Calculated properties

r2SCAN predicts that tetragonal SrMnRuGe₂ [#119] has a strontium 4d density of states at the Fermi energy per eV per strontium atom of 0.21, a manganese 3d density of states at the Fermi energy per eV per manganese atom of 0.52, a ruthenium 4d density of states at the Fermi energy per eV per ruthenium atom of 0.68, a germanium 4s density of states at the Fermi energy per eV per germanium atom of 0.030 and a germanium 4p density of states at the Fermi energy per eV per germanium atom of 0.19.

r2SCAN predicts that tetragonal In₉Ga₂Bi [#123] has an indium 5s density of states at the Fermi energy per eV per indium atom of 0.13, an indium 5p density of states at the Fermi energy per eV per indium atom of 0.29, a gallium 4s density of states at the Fermi energy per eV per gallium atom of 0.11, a gallium 4p density of states at the Fermi energy per eV per gallium atom of 0.36, a bismuth 6s density of states at the Fermi energy per eV per bismuth atom of 0.052 and a bismuth 6p density of states at the Fermi energy per eV per bismuth atom of 0.54.

r2SCAN+rVV10 predicts that rhombohedral La₈GeTe₄S₃ [#166] has a lanthanum 5d density of states at the Fermi energy per eV per lanthanum atom of 0.69, a lanthanum 4f density of states at the Fermi energy per eV per lanthanum atom of 0.13, a germanium 4s density of states at the Fermi energy per eV per germanium atom of 0.004, a germanium 4p density of states at the Fermi energy per eV per germanium atom of 0.14, a tellurium 5s density of states at the Fermi energy per eV per tellurium atom of 0.003 and a tellurium 5p density of states at the Fermi energy per eV per tellurium atom of 0.078.

r2SCAN predicts that trigonal BiAlSbO₆ [#163] has a bismuth 6s density of states at the Fermi energy per eV per bismuth atom of 0.49, a bismuth 6p density of states at the Fermi energy per eV per bismuth atom of 0.016, an aluminum 3p density of states at the Fermi energy per eV per aluminum atom of 0.017, an antimony 5s density of states at the Fermi energy per eV per antimony atom of 0.006, an antimony 5p density of states at the Fermi energy per eV per antimony atom of 0.019 and an oxygen 2p density of states at the Fermi energy per eV per oxygen atom of 0.24.

r2SCAN predicts that hexagonal Ca₂LaAl₆ [#191] has a calcium 3d density of states at the Fermi energy per eV per calcium atom of 0.44, a lanthanum 5d density of states at the Fermi energy per eV per lanthanum atom of 1.05, a lanthanum 4f density of states at the Fermi energy per eV per lanthanum atom of 0.064 and an aluminum 3p density of states at the Fermi energy per eV per aluminum atom of 0.29.

r2SCAN predicts that monoclinic Mg₂Pd₂Au₃ [#12] has a palladium 4d density of states at the Fermi energy per eV per palladium atom of 0.21 and a gold 5d density of states at the Fermi energy per eV per gold atom of 0.070.

r2SCAN predicts that trigonal NiAgSb₂ [#164] has a nickel 3d density of states at the Fermi energy per eV per nickel atom of 0.33, a silver 4d density of states at the Fermi energy per eV per silver atom of 0.054, an antimony 5s density of states at the Fermi energy per eV per antimony atom of 0.053 and an antimony 5p density of states at the Fermi energy per eV per antimony atom of 0.33.

r2SCAN+rVV10 predicts that orthorhombic Ag₂Te₃ [#71] has a silver 4d density of states at the Fermi energy per eV per silver atom of 0.037, a tellurium 5s density of states at the Fermi energy per eV per tellurium atom of 0.025 and a tellurium 5p density of states at the Fermi energy per eV per tellurium atom of 0.35.

r2SCAN gives tetragonal CrFe₂Pt₉ [#123] a chromium 3d density of states at the Fermi energy per eV per chromium atom of 1.13, an iron 3d density of states at the Fermi energy per eV per iron atom of 0.60 and a platinum 5d density of states at the Fermi energy per eV per platinum atom of 0.88.

r2SCAN+rVV10 gives tetragonal SrLa₂SbN [#123] a strontium 4d density of states at the Fermi energy per eV per strontium atom of 0.52, a lanthanum 5d density of states at the Fermi energy per eV per lanthanum atom of 1.00, a lanthanum 4f density of states at the Fermi energy per eV per lanthanum atom of 0.13, an antimony 5s density of states at the Fermi energy per eV per antimony atom of 0.012, an antimony 5p density of states at the Fermi energy per eV per antimony atom of 0.10 and a nitrogen 2p density of states at the Fermi energy per eV per nitrogen atom of 0.050.

r2SCAN gives EuPdAt4O12 [C2] a europium 5d density of states at the Fermi energy per eV per europium atom of 0.033, a europium 4f density of states at the Fermi energy per eV per europium atom of 4.42, a palladium 4d density of states at the Fermi energy per eV per palladium atom of 0.043, an astatine 6p density of states at the Fermi energy per eV per astatine atom of 0.17 and an oxygen 2p density of states at the Fermi energy per eV per oxygen atom of 0.032.

r2SCAN gives monoclinic Ti₈FeCo₂ [#12] a titanium 3d density of states at the Fermi energy per eV per titanium atom of 0.56, an iron 3d density of states at the Fermi energy per eV per iron atom of 0.24 and a cobalt 3d density of states at the Fermi energy per eV per cobalt atom of 0.34.

r2SCAN predicts that Li3CaCoN3 [R-3] has a calcium 3d density of states at the Fermi energy per eV per calcium atom of 0.083, a cobalt 3d density of states at the Fermi energy per eV per cobalt atom of 0.65 and a nitrogen 2p density of states at the Fermi energy per eV per nitrogen atom of 0.59.

r2SCAN predicts that tetragonal Pt₉ZnGa₂ [#123] has a platinum 5d density of states at the Fermi energy per eV per platinum atom of 0.82, a zinc 3d density of states at the Fermi energy per eV per zinc atom of 0.015, a gallium 4s density of states at the Fermi energy per eV per gallium atom of 0.18 and a gallium 4p density of states at the Fermi energy per eV per gallium atom of 0.12.

r2SCAN gives CaPd4In2Al [R-3m] a calcium 3d density of states at the Fermi energy per eV per calcium atom of 0.27, a palladium 4d density of states at the Fermi energy per eV per palladium atom of 0.19, an indium 5s density of states at the Fermi energy per eV per indium atom of 0.081, an indium 5p density of states at the Fermi energy per eV per indium atom of 0.38 and an aluminum 3p density of states at the Fermi energy per eV per aluminum atom of 0.23.

r2SCAN gives tetragonal Fe₃Ni₁₂Rh [#123] an iron 3d density of states at the Fermi energy per eV per iron atom of 0.37, a nickel 3d density of states at the Fermi energy per eV per nickel atom of 0.75 and a rhodium 4d density of states at the Fermi energy per eV per rhodium atom of 1.36.